DFT results

| formula | symmetry | system | theory | magnetic moment [μ_B/atom] |
|---|---|---|---|---|
| CrFeNi8 | P4/m | 1 + 1 superlattice | DFT-r2SCAN | 1.1 |
| YC | Cmc21 | - | r2SCAN+rVV10 | 0.0 |
| Mn2RhSe4 | C2/m | - | DFT-r2SCAN | 0.0 |
| AgBi2RuO8 | Cmmm | - | DFT-r2SCAN | 0.0 |